Simulation summary

δ′-NbN; GGA-PBEsol; unit-cell volume (Z = 2) 41.70 Å³
Cd10SeSTe8 (Pm); PET-MAD-S 1.6 (machine-learned potential); conventional cell volume 670.0 Å³; number of atoms in the cell 20
Cu4Ge2Se3S3 (Pm); r²SCAN; unit-cell volume 256.4 Å³; number of formula units Z 1; volume per atom 21.37 Å³
CaCO3 (Cmcm); r²SCAN; unit-cell volume (Z = 4) 252.8 Å³
AgAuNiIn (P3m1); HISS+SOC; unit-cell volume 67.54 Å³; number of atoms in the cell 4; volume per atom 16.88 Å³
Nb3WCo2Ge3 (Amm2); SevenNet-l3i5 (machine-learned potential); unit-cell volume 271.9 Å³; number of formula units Z 2
TiPtSi (F-43m); GGA-PBEsol; volume of the unit cell 198.9 Å³; number of formula units Z 4; volume per atom 16.57 Å³
Nb4PdIn (Cmmm); PET-OMAD-S (machine-learned potential); cell volume V (Z = 2) 208.6 Å³; volume per atom 17.38 Å³
H2TaNbO6 (C2/c); MACE-MPA-0 (machine-learned potential); volume of the unit cell 528.3 Å³; number of formula units Z 4; volume per atom 13.21 Å³
Y3Fe2 (P63/m); GGA-PBEsol (remark: doubtful); volume of the unit cell (Z = 2) 212.0 Å³; volume per atom 21.20 Å³
Rb2Cd3SnAs4 (Cm); r2SCAN+rVV10; unit-cell volume (Z = 2) 576.2 Å³
Hf9N8Te8 (Pmm2); r²SCAN; cell volume V (Z = 1) 566.0 Å³